Compound  Symmetry  Case  Functional  Remark  Surface energy per unit area [J/m2]
Sc5Te4 (110) surface  I4/m  -  r2SCAN  -  0.36
NiAl2 (100) surface  I4/mmm  8.0 Å thick film  HSE06  doubtful: it includes the strain energy of another functional's geometry  1.66
TaW (110) surface  P4/nmm  top layer TaW, then TaW  r2SCAN  -  3.08
scandium aluminate (ScAlO3)  R3m  (11-20) surface  r2SCAN  -  1.46
CaPrMgFeO6 (112) surface  P2_1  -  r2SCAN  may be polar  1.37
FeCo3Pt (010) surface  P2_1/m  5.4 Å thick film  EAM (force field)  -  2.34
HgZn2Se3 (101) surface  Cc  -  r2SCAN  -  0.33
Sn3AsTe2  C2/m  (001) surface, 13.1 Å film  r2SCAN+rVV10  doubtful: it includes the strain energy of another functional's geometry  0.35
Y3PtGa3Sn2 (10-10) surface  P-62m  12.5 Å thick film  PBEsol  -  0.84
cesium tribromide (CsBr3)  R-3m  (11-20) surface, 9.6 Å thick film  r2SCAN+D3(BJ)-ATM+SOC  doubtful: it includes the strain energy of another functional's geometry  0.14
Au5Cu (010) surface  Amm2  5.7 Å thick film  r2SCAN  -  0.88
Rh2FeSn (001) surface  I4/mmm  top layer half a layer of FeSn, then 2 Rh  r2SCAN  -  2.02